Calculated properties

r2SCAN+U run on MnWCl7 (P42/mmc) finished: volume = 29.5 Å³/atom
r2SCAN+rVV10 run on PtInCl₇ (C222) finished: mass per unit volume = 3.59 g/cc, E_hull (compound itself excluded from the hull) = 18 meV per atom, cohesive energy per atom = 2.98 eV/atom
r2SCAN+rVV10 run on Na₂CaCl₄ (I-42d) finished: formation energy from the elements = -2.40 eV/atom
PBE+D3 run on ZnTe (F-43m), +1% uniaxial strain along [111] finished: harmonic average of the effective mass of holes over crystal directions = 0.188 mₑ, E_strain = 0.627 meV per atom, axial stress under uniaxial loading (tensile positive) = 0.781 GPa; vs observed: unstrained ZnTe (F-43m): hole mass = 0.6 m_e (300 K)
PBE run on hübnerite (manganese tungsten oxide), (001) surface, 7.5 Å film finished: surface ionisation energy = 5.15 eV
PBE run on V₂Be (I4/mmm) finished: mass per unit volume = 5.20 g/cc, E_hull (compound itself excluded from the hull) = 135 meV per atom, cohesive energy per atom = 4.81 eV/atom, electronic density of states at the Fermi level N(E_F) = 0.93 per eV per atom
r²SCAN run on NaH₂Sb₃O₉ (P-1) (remark: doubtful) finished: computed band-gap energy = 2.41 eV
SCAN run on LaRuSi (P4/nmm), Ni substitutional on Ru, 1 in 8 finished: near-Fermi-level density of states (DOS, window half-width ≈ 0.4 eV) = 0.563 states/eV per atom
r2SCAN+rVV10 run on magnesium imide (P4/nmm) finished: formation energy from the elements = -0.75 eV/atom
PBEsol run on HfAl₂ (I4/mmm) finished: near-Fermi-level density of states (DOS, window half-width ≈ 0.2 eV) = 0.438 states/eV per atom, mean Fermi speed = 5.695 10⁵ m/s, orientationally averaged unscreened plasma frequency = 5.262 eV, intraband plasma frequency ω_p (E ∥ ab) = 5.684 eV, Drude plasma frequency for light polarized along c = 4.297 eV, directionally averaged resistivity–mean free path product = 12.88 10⁻¹⁶ Ω m²
PBEsol run on TaRuNiAl (P4mm) finished: volume = 13.8 Å³/atom
r2SCAN+U run on CuNi(SeO3)2 (P21/c) finished: net magnetic moment μ = 0.10 Bohr magnetons per atom
LDA run on IrPtSi₂ (P4/mmm), on the lattice of IrPtAl2 finished: near-Fermi-level density of states (DOS, window half-width ≈ 0.2 eV) = 0.688 states/eV per atom, mean Fermi speed = 5.347 10⁵ m/s
r²SCAN run on LiZn₂BO₄ (Pc) finished: electron density-of-states effective mass = 0.42 mₑ, lightest principal electron mass = 0.39 mₑ, electron effective mass in the heaviest direction = 0.44 mₑ, energy of the next band above the CBM at the same k-point, relative to the CBM = 2.77 eV, hole density-of-states effective mass = 3.86 mₑ, smallest principal effective mass of holes = 1.55 mₑ
r2SCAN+rVV10, Reuss's bound at 300 K run on NaTlTe (P4/nmm) finished: r2SCAN+rVV10 bulk modulus (Reuss average) at 300 K = 19.7 GPa
r²SCAN run on PdCd2 (P4/mmm) finished: mass per unit volume = 8.51 g/cc, electronic density of states at the Fermi level N(E_F) = 0.45 per eV per atom